r²SCAN+U gives Sr₈HfTi₇O₂₄ (#107) a cell volume of 978.4 Å³, a number of formula units Z of 2 and a volume per atom of 12.23 Å³.
r²SCAN+D3 predicts that L21 Ru₂MnGe has a unit-cell volume (16 atoms) of 210.2 Å³.
PET-MAD-S 1.6+D3(BJ) (machine-learned potential) predicts that 1T-hafnium diselenide has a conventional cell volume of 75.27 Å³ and a number of atoms in the cell of 3.
DFT-r2SCAN gives B32 LiIn a cell volume of 316.9 Å³ and a number of atoms in the cell of 16.
r²SCAN+D4 gives Mg₂SbSe₂ (#194) a unit cell volume (Z = 2) of 252.3 Å³ and a volume per atom of 25.23 Å³.
DFT-r2SCAN predicts that Ag₂Au₃ (#83) has a volume of the conventional unit cell (10 atoms) of 173.9 Å³.
optB88-vdW gives alpha-dipotassium ditelluride a unit-cell volume (12 atoms) of 515.9 Å³.
DFT-PBEsol predicts that Au₂In (#194) has a volume of the conventional unit cell of 111.4 Å³ and a number of atoms in the cell of 6.
r²SCAN+rVV10 gives α-strontium metasilicate a cell volume V (60 atoms) of 883.2 Å³ and a volume per atom of 14.72 Å³.
LAK predicts that wolframite-type manganese tungstate has a cell volume V of 140.8 Å³ and a number of atoms in the cell of 12.
HSE06+D3 gives ZrAsS (P4/nmm) a unit cell volume (Z = 2) of 103.7 Å³.
r²SCAN+D4 gives Ti₂Nb₄N₃Cl₅F (#8) a unit-cell volume of 489.0 Å³, a number of formula units Z of 2 and a volume per atom of 16.30 Å³.
DFT-r2SCAN gives LaTh₃N₅ (#156) a cell volume of 165.1 Å³, a number of atoms in the cell of 9 and a volume per atom of 18.34 Å³.
DFT-r2SCAN gives TiTaSi₂ (#166) a unit cell volume (hexagonal axes) of 199.8 Å³ and a number of formula units Z of 3.
rev-vdW-DF2 predicts that MoNi₃Zn₂ (#123) has a unit-cell volume of 73.23 Å³ and a number of formula units Z of 1.
DFT-r2SCAN gives PrNi₄In (#216) a cell volume (24 atoms) of 358.6 Å³ and a volume per atom of 14.94 Å³.
MACE-MPA-0 (machine-learned potential) predicts that Sr₂IrPdN₂ (#47) has a volume of the conventional unit cell of 114.5 Å³, a number of formula units Z of 1 and a volume per atom of 19.09 Å³.
r²SCAN+rVV10 gives La₂AuAlSe₅ (#36) a conventional cell volume of 895.3 Å³, a number of atoms in the cell of 36 and a volume per atom of 24.87 Å³.
AM05 gives lorándite TlAsS₂ a conventional cell volume of 855.0 Å³, a number of atoms in the cell of 32 and a volume per atom of 26.72 Å³.
PET-MAD-S 1.6 (machine-learned potential) predicts that LaPtAuGa2 (P4/nmm) has a volume of the conventional unit cell (10 atoms) of 202.2 Å³ and a volume per atom of 20.22 Å³.
DFT-r2SCAN gives orthorhombic potassium calcium fluoride (#62) a unit cell volume of 331.0 Å³ and a number of formula units Z of 4.
rigid-ion Morse (force field) gives MgZn₃O₄ (#121) a volume of the unit cell of 188.3 Å³ and a number of formula units Z of 2.
DFT-r2SCAN predicts that Ba₃NiO₄ (#167) has a volume of the unit cell (hexagonal axes, 48 atoms) of 884.1 Å³.
HSE06+D3(BJ) predicts that Bi4Te4SO (P2/m) has a unit cell volume of 274.7 Å³, a number of atoms in the cell of 10 and a volume per atom of 27.47 Å³.
DFT-PBEsol gives Cs2SnCl5I (I4mm) a unit cell volume (18 atoms) of 602.2 Å³ and a volume per atom of 33.45 Å³.
DFT-r2SCAN gives SrSn3 (R-3m) a unit cell volume (hexagonal axes, Z = 12) of 1425 Å³.
PBEsol+U gives ThGd (#221) (remark: not the ground state) a conventional cell volume of 61.86 Å³ and a number of atoms in the cell of 2.
DFT (LDA) gives ordered K₀.₅Na₀.₅MgP (#99) a unit-cell volume (6 atoms) of 133.4 Å³.
GFN1-xTB (tight binding) predicts that gallium phosphide (#166) has a cell volume (hexagonal axes, 12 atoms) of 282.6 Å³.
r²SCAN+D3(BJ) predicts that tellurium-I has a unit cell volume of 101.4 Å³ and a number of atoms in the cell of 3.
DFT-PBEsol predicts that selenium dioxide (#43) has a conventional cell volume of 333.8 Å³ and a number of atoms in the cell of 24.
CHGNet 0.3.0 (machine-learned potential) gives LuCoGaO₄ (#8) a unit cell volume (Z = 2) of 171.3 Å³ and a volume per atom of 12.23 Å³.